Task: estimate the r2SCAN+U result for MnFeP4O12 (space group C2/c).
Answer: Pugh ratio (K/G) 1.92, longitudinal speed of sound 5.76 km/s, sound velocity vT (shear mode) 3.19 km/s, average sound velocity 3.56 km/s, TD 458 K and glass limit of κ_lat 1.3 W/m·K

Task: estimate the r²SCAN result for TiO(SO4)·H2O (space group P212121).
Answer: Pugh ratio (K/G) 1.28, longitudinal speed of sound 5.11 km/s, sound velocity vT (shear mode) 3.16 km/s, average sound velocity 3.48 km/s, TD 469 K and glass limit of κ_lat 1.3 W/m·K

Task: estimate the r2SCAN+rVV10 result for monoclinic C10H16Cl6 (space group #15).
Answer: Pugh ratio (K/G) 2.33, longitudinal speed of sound 3.56 km/s, sound velocity vT (shear mode) 1.86 km/s, average sound velocity 2.08 km/s, TD 278 K and glass limit of κ_lat 0.82 W/m·K

Q: What does r2SCAN+U give for trigonal NiGeSbO6 (space group #163)?
A: The Pugh ratio (K/G) is 1.98, the longitudinal speed of sound is 6.66 km/s, the sound velocity vT (shear mode) is 3.66 km/s, the average sound velocity is 4.08 km/s, the TD is 554 K and the glass limit of κ_lat is 1.6 W/m·K.

Q: What does r2SCAN+rVV10 give for monoclinic Y6As5 (space group #12) (remark: metallic, and in good metals electrons carry most of the heat)?
A: The Pugh ratio (K/G) is 1.47, the longitudinal speed of sound is 5.14 km/s, the sound velocity vT (shear mode) is 3.07 km/s, the average sound velocity is 3.40 km/s, the TD is 341 K and the glass limit of κ_lat is 0.71 W/m·K.

Q: What does r²SCAN give for monoclinic Co2Ni4Pd3 (space group #12) (remark: metallic, and in good metals electrons carry most of the heat)?
A: The Pugh ratio (K/G) is 2.87, the longitudinal speed of sound is 5.35 km/s, the sound velocity vT (shear mode) is 2.61 km/s, the average sound velocity is 2.93 km/s, the TD is 379 K and the glass limit of κ_lat is 1.1 W/m·K.

Task: estimate the r²SCAN result for tetragonal BaIn7 (space group #123) (remark: metallic, and in good metals electrons carry most of the heat).
Answer: Pugh ratio (K/G) 2.97, longitudinal speed of sound 2.98 km/s, sound velocity vT (shear mode) 1.44 km/s, average sound velocity 1.62 km/s, TD 155 K and glass limit of κ_lat 0.34 W/m·K

Q: What does r2SCAN+rVV10 give for La6AuTe5 (space group C2/m) (remark: metallic, and in good metals electrons carry most of the heat)?
A: The Pugh ratio (K/G) is 2.07, the longitudinal speed of sound is 3.70 km/s, the sound velocity vT (shear mode) is 2.00 km/s, the average sound velocity is 2.24 km/s, the TD is 207 K and the glass limit of κ_lat is 0.41 W/m·K.

Task: estimate the r²SCAN result for orthorhombic LaTi2Sn (space group #63) (remark: metallic, and in good metals electrons carry most of the heat).
Answer: Pugh ratio (K/G) 1.90, longitudinal speed of sound 4.55 km/s, sound velocity vT (shear mode) 2.53 km/s, average sound velocity 2.82 km/s, TD 288 K and glass limit of κ_lat 0.63 W/m·K

Task: estimate the r²SCAN result for monoclinic CoFeS4 (space group #10) (remark: metallic, and in good metals electrons carry most of the heat).
Answer: Pugh ratio (K/G) 1.37, longitudinal speed of sound 7.41 km/s, sound velocity vT (shear mode) 4.51 km/s, average sound velocity 4.98 km/s, TD 616 K and glass limit of κ_lat 1.6 W/m·K

Task: estimate the r²SCAN result for hexagonal SrCu4Al6 (space group #187) (remark: metallic, and in good metals electrons carry most of the heat).
Answer: Pugh ratio (K/G) 1.66, longitudinal speed of sound 6.02 km/s, sound velocity vT (shear mode) 3.48 km/s, average sound velocity 3.87 km/s, TD 457 K and glass limit of κ_lat 1.1 W/m·K

Task: estimate the r²SCAN result for SrNbSbO6 (space group P-31c).
Answer: Pugh ratio (K/G) 2.24, longitudinal speed of sound 5.58 km/s, sound velocity vT (shear mode) 2.96 km/s, average sound velocity 3.30 km/s, TD 403 K and glass limit of κ_lat 1.1 W/m·K

Q: What does r²SCAN give for rhombohedral Ba3ScIrO6 (space group #167)?
A: The Pugh ratio (K/G) is 2.09, the longitudinal speed of sound is 5.11 km/s, the sound velocity vT (shear mode) is 2.76 km/s, the average sound velocity is 3.08 km/s, the TD is 368 K and the glass limit of κ_lat is 0.95 W/m·K.

Task: estimate the r²SCAN result for orthorhombic YPdGa4 (space group #63) (remark: metallic, and in good metals electrons carry most of the heat).
Answer: Pugh ratio (K/G) 2.17, longitudinal speed of sound 4.58 km/s, sound velocity vT (shear mode) 2.45 km/s, average sound velocity 2.73 km/s, TD 310 K and glass limit of κ_lat 0.77 W/m·K

Q: What does r²SCAN give for monoclinic BaZnAlF7 (space group #14)?
A: The Pugh ratio (K/G) is 2.39, the longitudinal speed of sound is 4.82 km/s, the sound velocity vT (shear mode) is 2.50 km/s, the average sound velocity is 2.79 km/s, the TD is 357 K and the glass limit of κ_lat is 1.0 W/m·K.

Q: What does r²SCAN give for orthorhombic Ca5In2 (space group #72) (remark: metallic, and in good metals electrons carry most of the heat)?
A: The Pugh ratio (K/G) is 1.45, the longitudinal speed of sound is 4.21 km/s, the sound velocity vT (shear mode) is 2.52 km/s, the average sound velocity is 2.79 km/s, the TD is 259 K and the glass limit of κ_lat is 0.50 W/m·K.

Q: What does r²SCAN give for monoclinic V2Pd4Pt3 (space group #12) (remark: metallic, and in good metals electrons carry most of the heat)?
A: The Pugh ratio (K/G) is 2.43, the longitudinal speed of sound is 4.79 km/s, the sound velocity vT (shear mode) is 2.47 km/s, the average sound velocity is 2.77 km/s, the TD is 337 K and the glass limit of κ_lat is 0.91 W/m·K.

Q: What does r²SCAN give for ScTiGa2 (space group P4/mmm) (remark: metallic, and in good metals electrons carry most of the heat)?
A: The Pugh ratio (K/G) is 1.69, the longitudinal speed of sound is 5.65 km/s, the sound velocity vT (shear mode) is 3.25 km/s, the average sound velocity is 3.61 km/s, the TD is 419 K and the glass limit of κ_lat is 1.0 W/m·K.

Task: estimate the r²SCAN result for hexagonal Ba2IrO6 (space group #186) (remark: metallic, and in good metals electrons carry most of the heat).
Answer: Pugh ratio (K/G) 2.35, longitudinal speed of sound 4.10 km/s, sound velocity vT (shear mode) 2.13 km/s, average sound velocity 2.39 km/s, TD 290 K and glass limit of κ_lat 0.78 W/m·K

Q: What does r²SCAN give for trigonal MoMnAlC (space group #164) (remark: metallic, and in good metals electrons carry most of the heat)?
A: The Pugh ratio (K/G) is 1.60, the longitudinal speed of sound is 6.97 km/s, the sound velocity vT (shear mode) is 4.07 km/s, the average sound velocity is 4.51 km/s, the TD is 582 K and the glass limit of κ_lat is 1.6 W/m·K.

Task: estimate the r²SCAN result for monoclinic CsZn4(BO3)3 (space group #13).
Answer: Pugh ratio (K/G) 2.64, longitudinal speed of sound 5.03 km/s, sound velocity vT (shear mode) 2.52 km/s, average sound velocity 2.83 km/s, TD 357 K and glass limit of κ_lat 1.0 W/m·K

Q: What does r²SCAN give for monoclinic Sc4Ir2In5 (space group #10) (remark: metallic, and in good metals electrons carry most of the heat)?
A: The Pugh ratio (K/G) is 1.98, the longitudinal speed of sound is 4.08 km/s, the sound velocity vT (shear mode) is 2.24 km/s, the average sound velocity is 2.50 km/s, the TD is 269 K and the glass limit of κ_lat is 0.62 W/m·K.

Task: estimate the r²SCAN result for Y6Ni2N (space group P21/c) (remark: metallic, and in good metals electrons carry most of the heat).
Answer: Pugh ratio (K/G) 2.41, longitudinal speed of sound 4.40 km/s, sound velocity vT (shear mode) 2.28 km/s, average sound velocity 2.55 km/s, TD 266 K and glass limit of κ_lat 0.61 W/m·K

Task: estimate the r²SCAN result for orthorhombic TiRu6Al5 (space group #65) (remark: metallic, and in good metals electrons carry most of the heat).
Answer: Pugh ratio (K/G) 1.96, longitudinal speed of sound 6.79 km/s, sound velocity vT (shear mode) 3.74 km/s, average sound velocity 4.17 km/s, TD 522 K and glass limit of κ_lat 1.4 W/m·K